Calculated properties

With r2SCAN with spin–orbit coupling, we obtain for Zr₃Co₂Ru in No. 123 an orbital moment of Co for c-axis magnetisation of 0.052 μ_B, an orbital moment of Ru for c-axis magnetisation of 0.003 μ_B, a local orbital moment on Co for spin quantisation along the a axis of 0.051 μ_B and a local orbital moment on Ru for spin quantisation along the a axis of -0.001 μ_B. With MACE-MPA-0 (machine-learned potential), we obtain for TiV₂CrN₄ in No. 74 (Imma ordered phase, 46% dissimilar pairs) an energy difference ΔE with respect to the P2/m ordered configuration of 0.053 meV atom⁻¹. With HSE06 with spin–orbit coupling, we obtain for holes in ScInF6 in R-3 (remark: The holes are so heavy that they may hop rather than move in bands, which the calculation assumes) a thermopower at 300 K for a doping level of 1e+18 cm⁻³ of 839 μV K⁻¹, a thermopower at 300 K for a doping level of 1e+19 cm⁻³ of 640 μV K⁻¹, a thermopower at 300 K for a doping level of 1e+20 cm⁻³ of 442 μV K⁻¹ and a thermopower at 300 K for a doping level of 1e+21 cm⁻³ of 246 μV K⁻¹. Calculations on Ta₂NbGa in No. 123 with r²SCAN yield an average partial charge on tantalum by Bader partitioning of 0.32 e, an average partial charge on niobium by Bader partitioning of 0.22 e and an average partial charge on gallium by Bader partitioning of -0.86 e.